First-principles data

* CuYBaTe3 (space group Cmcm): r²SCAN+rVV10 volume of the unit cell 743.3 Å³, number of formula units Z 4, volume per atom 30.97 Å³
* NiV2O10Se2 (space group P-1): r²SCAN+U volume of the unit cell 179.4 Å³, number of formula units Z 1
* RbCu2VS4 (space group Ama2): r²SCANh volume of the unit cell (Z = 4) 736.3 Å³, volume per atom 23.01 Å³
* IrSb3 (space group Im-3): GGA-PBEsol volume of the unit cell (Z = 8) 798.4 Å³